{"compound": "Y4HfP5", "space_group": "I4/mmm", "method": "r²SCAN", "plasma frequency [eV]": 3.50, "rms Fermi velocity [×10⁵ m/s]": 7.46, "resistivity times mean free path [×10⁻¹⁶ Ω m²]": 30.7, "lowest plasma frequency [eV]": 3.03, "highest plasma frequency [eV]": 3.71, "resistivity times mean free path along best axis [×10⁻¹⁶ Ω m²]": 28.0}
{"compound": "(011)-oriented Mo2N surface", "space_group": "Pmmn", "system": "Mo termination above MoN", "method": "r²SCAN", "outer atoms move out from slab middle (Mo) [Å]": -0.46}
{"compound": "La2Rh4CuSn3", "space_group": "P-4m2", "method": "r²SCAN", "field gradient Vzz (La) [×10²¹ V/m²]": 3.08, "field gradient's asymmetry (La)": 1, "quadrupole coupling size (La) [MHz]": 15.3, "highest NQR line (La) [MHz]": 2.94, "field gradient Vzz (Cu) [×10²¹ V/m²]": 0.08, "field gradient's asymmetry (Cu)": 0.00}
{"compound": "Mg2Rh3Sn", "space_group": "Cmmm", "system": "(151) surface", "method": "r²SCAN", "surface energy [J/m²]": 1.84}
{"compound": "Sc6Ru5Sb", "space_group": "Immm", "method": "r²SCAN", "field gradient Vzz (Sb) [×10²¹ V/m²]": -2.17, "field gradient's asymmetry (Sb)": 0.67, "quadrupole coupling size (Sb) [MHz]": 28.5, "highest NQR line (Sb) [MHz]": 7.95}
{"compound": "Cu2AlBSe4", "space_group": "I-4", "system": "antisite B on the Al sublattice (B_Al), growth conditions most conducive to defect formation", "method": "r2SCAN with HSE06 band edges", "formation energy with Fermi level at valence band top (charge 0) [eV]": 0.46, "formation energy with Fermi level at valence band top (charge -1) [eV]": 3.10, "formation energy with Fermi level at valence band top (charge -2) [eV]": 5.22}
{"compound": "Sr2PdPtGa4", "space_group": "Amm2", "method": "r²SCAN", "width of hyperbolic range [eV]": 0.00, "mean interband ε2 from 800 to 2500 nm": 34}
{"compound": "VGeO4", "space_group": "Cmmm", "method": "GGA-PBEsol", "volume [Å³ per atom]": 9.6}
{"compound": "Ba3WO6", "space_group": "C2/m", "system": "hole transport", "method": "HSE06 with spin–orbit coupling", "Seebeck coefficient at 300 K (doping 1e+18 per cm³) [μV/K]": 578, "Seebeck coefficient at 300 K (doping 1e+19 per cm³) [μV/K]": 381, "Seebeck coefficient at 300 K (doping 1e+20 per cm³) [μV/K]": 193, "Seebeck coefficient at 300 K (doping 1e+21 per cm³) [μV/K]": 77}
{"compound": "CeFe4Sb12 skutterudite", "method": "r²SCAN", "states at the Fermi level [per eV per atom]": 0.22}
{"compound": "Sr3SiO5", "space_group": "P4/ncc", "system": "(201) surface", "method": "r2SCAN+rVV10", "remark": "perhaps lowered by a distortion", "surface energy [J/m²]": 1.28}
{"compound": "C14H16N2", "space_group": "P21/c", "method": "r2SCAN with spin–orbit coupling", "valence spin splitting [meV]": 0.00, "valence spin splitting coefficient α [eV Å]": 0.00, "conduction spin splitting [meV]": 0.00, "conduction spin splitting coefficient α [eV Å]": 0.00}
{"compound": "D022 NbPd3", "space_group": "I4/mmm", "system": "[110]–[001] shear strain: +5.4%", "method": "PET-MAD-S 1.6 (machine-learned potential)", "lowest optical phonon at the zone centre (negative if imaginary) [cm⁻¹]": 134.0}
{"compound": "BaCoN3", "space_group": "Cmcm", "method": "r²SCAN", "quadrupole coupling size (Co) [MHz]": 20.8, "highest NQR line (Co) [MHz]": 4.45}
{"compound": "(01-1)-oriented Hf2MoO6 surface", "space_group": "P-1", "method": "r2SCAN+rVV10", "surface energy [J/m²]": 1.12}
{"compound": "CuZn2Al", "space_group": "I-4m2", "method": "rVV10", "density of states within about 0.2 eV of the Fermi level [states/eV per atom]": 0.328, "mean Fermi velocity [10⁵ m/s]": 11.48}
{"compound": "Co", "space_group": "P4132", "method": "GGA-PBEsol", "electron phonon coupling lambda (carriers by spin, minority)": 0.61, "transport electron phonon coupling (carriers by spin, minority)": 0.64}
{"compound": "TlHfPS5", "space_group": "P-1", "method": "r2SCAN+rVV10", "distance to the next valence band [eV]": 0.07}
{"compound": "Na2PbI4", "space_group": "Cmmm", "system": "I vacancy, site 4g at 0.24 0 0", "method": "r2SCAN+rVV10 with HSE06 band edges", "remark": "further charges may be stable", "transition level above valence band (+1/0) [eV]": 2.14, "transition level below conduction band (+1/0) [eV]": 1.42, "transition level above valence band (0/-1) [eV]": 2.48, "transition level below conduction band (0/-1) [eV]": 1.08}
{"compound": "MgTiCoIr", "space_group": "F-43m", "method": "r²SCAN", "elastic constant (C11) [GPa]": 239, "elastic constant (C12) [GPa]": 119, "elastic constant (C44) [GPa]": 92.2}
{"compound": "VPtTe4", "space_group": "P-3m1", "method": "rVV10", "lowest optical phonon at the zone centre (negative if imaginary) [cm⁻¹]": 28.55}
{"compound": "Ca2Os2Ge2C", "space_group": "C2/m", "system": "[010]–[001] shear strain: +1.2%", "method": "GGA-PBEsol", "density of states within about 0.2 eV of the Fermi level [states/eV per atom]": 0.346, "energy relative to the unstrained cell [meV/atom]": 0.446, "shear stress [GPa]": 0.674}
{"compound": "Nb8Fe2PdSb4", "space_group": "C2", "system": "Hf at the Nb position (Hf_Nb), 1 out of 16", "method": "GGA-PBEsol", "substitution energy [eV]": -0.38}
{"compound": "MgHf4InN2", "space_group": "P-6m2", "method": "r²SCAN", "colour CIELAB (L*)": 76, "colour CIELAB (a*)": -1, "colour CIELAB (b*)": -4, "colour CIELAB (C*)": 4}